Computed values

ThAu2In [Fm-3m], temperature: 300 | self-consistent phonons (a learned potential corrected by PBEsol, on DFT's structure as the potential relaxed it when warm) | vibrational entropy at 300 K by SCPH in a potential corrected to PBEsol: 205.2 J/(mol K) | temperature from which it is stable by SCPH in a potential corrected to PBEsol: 0.0 K
MgZn2-type ScTc2, temperature: 300 | self-consistent phonons (a learned potential corrected by PBEsol, on DFT's structure as the potential relaxed it when warm) | vibrational entropy at 300 K by SCPH in a potential corrected to PBEsol: 94.2 J/(mol K) | temperature from which it is stable by SCPH in a potential corrected to PBEsol: 0.0 K
SrCaAg2I6 [R-3], temperature: 300 | self-consistent phonons (a learned potential corrected by PBEsol, on DFT's structure as the potential relaxed it when warm) | vibrational entropy at 300 K by SCPH in a potential corrected to PBEsol: 561 J/(mol K)